Calculated properties

| compound | symmetry | functional | remark | result |
|---|---|---|---|---|
| BaMgAu$_2$ | No. 166 | MACE-MPA-0 (machine-learned potential) | - | unit cell volume (hexagonal axes) 330.9 Å³; number of atoms in the cell 12 |
| TiNb$_3$C$_2$P$_2$ | No. 156 | MACE-MPA-0 (machine-learned potential) | - | cell volume (Z = 1) 107.2 Å³ |
| Ir$_2$GeSi | No. 129 | mBEEF | - | cell volume (8 atoms) 111.9 Å³ |
| Ba$_4$Sn$_2$SeS$_7$ | No. 1 | r2SCAN meta-GGA | - | conventional cell volume (14 atoms) 431.2 Å³ |
| Zr$_3$ZnN | No. 221 | DFT-LDA | - | cell volume V 83.39 Å³; number of atoms in the cell 5; volume per atom 16.68 Å³ |
| Zn2ScAl3O8 | R-3m | r2SCAN+D3(BJ)-ATM | - | cell volume (hexagonal axes, 42 atoms) 417.9 Å³; volume per atom 9.949 Å³ |
| BaRhRuSn2 | P4/nmm | DFT-LDA | - | unit cell volume (10 atoms) 224.2 Å³; volume per atom 22.42 Å³ |
| NdAlGe | No. 109 | SevenNet-l3i5 (machine-learned potential) | - | unit cell volume (12 atoms) 269.7 Å³; volume per atom 22.47 Å³ |
| Al2ZrO5 | Cmcm | MACE-MPA-0 (machine-learned potential) | - | unit cell volume (Z = 4) 369.8 Å³; volume per atom 11.56 Å³ |
| CdZn$_3$As$_2$Cl$_2$ | No. 26 | r2SCAN+rVV10 | - | unit cell volume 375.5 Å³; number of formula units Z 2; volume per atom 23.47 Å³ |
| Rb3LiAg2Bi2 | Pm | MACE-MPA-0 (machine-learned potential) | doubtful: it relaxed to a cell whose proportions differ from the given one's by over 8% | cell volume 298.1 Å³; number of atoms in the cell 8 |
| Ag2CdSnSeS3 | Pc | r2SCAN+rVV10 | - | unit cell volume 400.2 Å³; number of formula units Z 2 |
| HfSi$_4$C$_5$ | No. 82 | DFT (PBEsol) | - | unit cell volume 225.8 Å³; number of atoms in the cell 20 |
| Ta$_8$Ni$_3$Pt | No. 89 | DFT (PBEsol) | - | unit cell volume (12 atoms) 188.9 Å³ |
| FeSi-type OsSi | P213 | r2SCAN meta-GGA | - | cell volume V 107.7 Å³; number of formula units Z 4 |
| AuAlGa | No. 216 | r2SCAN meta-GGA | - | unit cell volume (12 atoms) 219.3 Å³ |
| SrAu2O4 | I41/a | PW91 | - | volume of the conventional unit cell 403.6 Å³; number of atoms in the cell 28 |
| LiLuNiGe | No. 216 | r2SCAN meta-GGA | - | conventional cell volume 234.6 Å³; number of atoms in the cell 16 |
| orthorhombic tungsten(IV) oxide | No. 62 | r2SCAN+U | - | cell volume V 393.1 Å³; number of atoms in the cell 36 |
| Pb$_2$Re$_2$O$_9$ | No. 15 | r2SCAN meta-GGA | - | unit cell volume 1003 Å³; number of formula units Z 4 |
| IrNi | Pm-3m | DFT (PBEsol) | - | conventional cell volume 24.42 Å³; number of atoms in the cell 2 |
| Ga$_2$Sn$_4$BiAs | No. 1 | PET-OMat-S (machine-learned potential) | - | unit cell volume 524.4 Å³; number of formula units Z 2; volume per atom 32.78 Å³ |
| Sc$_2$InGaN$_4$ | No. 166 | r2SCAN meta-GGA | - | volume of the unit cell (hexagonal axes) 270.2 Å³; number of formula units Z 3 |
| LiBa$_2$CuO$_4$ | No. 123 | SevenNet-l3i5 (machine-learned potential) | - | cell volume V (Z = 1) 127.2 Å³ |